{"compound": "ZrVBi", "space_group": "I4/mmm", "method": "hybrid DFT (HSE06)", "cell volume (Z = 4) [Å³]": 261.0}
{"compound": "C5H5NBrCl", "space_group": "P21/m", "method": "r2SCAN+D4", "unit-cell volume [Å³]": 328.1, "number of formula units Z": 2}
{"compound": "wurtzite CdS", "space_group": "P63mc", "method": "optB86b-vdW", "cell volume (4 atoms) [Å³]": 101.8}
{"compound": "HfCuSi2", "space_group": "P4/nmm", "method": "BLYP", "unit cell volume [Å³]": 129.3, "number of formula units Z": 2}
{"compound": "Mg2PdPt", "space_group": "P21", "method": "DFT (r2SCAN)", "unit cell volume (8 atoms) [Å³]": 128.9}
{"compound": "omega-Zr", "method": "GAM", "conventional cell volume (3 atoms) [Å³]": 70.65}
{"compound": "AgHg2AlSe4", "space_group": "I-42m", "method": "DFT (r2SCAN)", "cell volume [Å³]": 432.1, "number of atoms in the cell": 16}
{"compound": "HfZrAg2", "space_group": "Cmm2", "method": "PET-OMat-S (machine-learned potential)", "cell volume [Å³]": 159.6, "number of formula units Z": 2}
{"compound": "BaLa5Ga3", "space_group": "Pmc21", "method": "DFT (r2SCAN)", "conventional cell volume (36 atoms) [Å³]": 1176}
{"compound": "Al3In", "space_group": "Pm-3m", "method": "DFT (r2SCAN)", "unit cell volume [Å³]": 73.68, "number of formula units Z": 1}
{"compound": "Pr3AsS5Cl2", "space_group": "Cc", "method": "DFT (r2SCAN)", "volume of the conventional unit cell [Å³]": 1085, "number of formula units Z": 4}
{"compound": "LiCaP", "space_group": "P4/nmm", "method": "DFT-PBEsol", "unit cell volume [Å³]": 112.5, "number of formula units Z": 2}
{"compound": "half-Heusler LaPdBi", "method": "hybrid DFT (HSE06)", "unit-cell volume (Z = 4) [Å³]": 329.3, "volume per atom [Å³]": 27.44}
{"compound": "Sc2Te3", "space_group": "R-3m", "method": "r2SCANh", "cell volume V (hexagonal axes) [Å³]": 466.1, "number of atoms in the cell": 15}
{"compound": "NiCuIn4", "space_group": "P4/mmm", "method": "PET-OMat-S (machine-learned potential)", "volume of the conventional unit cell [Å³]": 124.7, "number of formula units Z": 1}
{"compound": "Sc3WRu4", "space_group": "Im-3m", "method": "DFT (r2SCAN)", "unit cell volume (Z = 2) [Å³]": 251.5}
{"compound": "MgCdZn2O4", "space_group": "R3m", "method": "DFT (r2SCAN)", "cell volume V (hexagonal axes) [Å³]": 307.6, "number of formula units Z": 3}
{"compound": "Cu4AlS4", "space_group": "I-42m", "method": "DFT (r2SCAN)", "volume of the conventional unit cell (Z = 2) [Å³]": 305.5}
{"compound": "NdCoSi3", "space_group": "I4mm", "method": "hybrid DFT (HSE06)", "unit cell volume (Z = 2) [Å³]": 159.1}
{"compound": "Rb2IBrF2", "space_group": "Cmcm", "method": "SevenNet-l3i5 (machine-learned potential)", "unit cell volume (Z = 4) [Å³]": 710.4, "volume per atom [Å³]": 29.60}
{"compound": "BiFeO3", "space_group": "R3c", "method": "DFT-PBE", "remark": "not the ground state; doubtful", "conventional cell volume (hexagonal axes) [Å³]": 372.9, "number of formula units Z": 6}
{"compound": "Si2As2O", "space_group": "Cmc21", "method": "DFT-PBE", "unit cell volume [Å³]": 420.2, "number of formula units Z": 4, "volume per atom [Å³]": 21.01}
{"compound": "Hf2ZrO6", "space_group": "P-3m1", "method": "MACE-MPA-0+D3(BJ) (machine-learned potential)", "unit cell volume [Å³]": 98.09, "number of formula units Z": 1, "volume per atom [Å³]": 10.90}
{"compound": "Ti2OsPdSb2", "space_group": "I-42d", "method": "DFT (r2SCAN)", "unit cell volume [Å³]": 467.5, "number of formula units Z": 4}